First-principles data

r2SCAN+rVV10 with HSE06 band edges gives a Sn_{Bi} center in Bi2Se2S in Pnma (multiplicity 4, Wyckoff letter c, fractional position 0.01, 0.25, 0.17) (remark: further charges may be stable) an E_ZPL (electron capture, initial charge 0) of 0.89 eV, a relaxation energy E_rel (electron capture, initial charge 0) of 0.27 eV, a mean energy of the phonons coupled to electron capture by a center of charge 0 of 23 meV, a lower limit of the Huang-Rhys parameter for electron capture at q = 0 of 11.7, a classical ΔEb for nonradiative electron capture at charge 0 of 0.35 eV and a PL peak position for radiative electron capture by the 0 charge state of 0.62 eV.